First-principles data

formula  space group  case  method  remark  result
tetragonal Ga3 La1 Zn1  I4mm  -  r2SCAN meta-GGA  -  average QTAIM atomic volume of La 23.1 Å3; average QTAIM atomic volume of Zn 17.3 Å3; average QTAIM atomic volume of Ga 19.6 Å3
triclinic H2 Mn1 O10 P2 V1  P-1  -  r2SCAN+U  -  convex hull distance ΔE_hull 46 meV per atom; crystal density 3.33 g/cc
cubic Sc2O3  Ia-3  N on O's site next to a vacancy of O  HSE06 hybrid DFT  at or just beyond a band edge in HSE06  E(-/2-) - E_VBM 5.70 eV; E_CBM - E(-/2-) -0.01 eV
tetragonal Ag4 Hf1 Te4  I-42m  valence-band holes  r2SCAN with spin–orbit coupling  -  maximum PF/τ at 300 K 7.4 ×10¹⁰ W/(m K² s); maximum PF/τ at 600 K 20 ×10¹⁰ W/(m K² s); maximum PF/τ at 900 K 29 ×10¹⁰ W/(m K² s)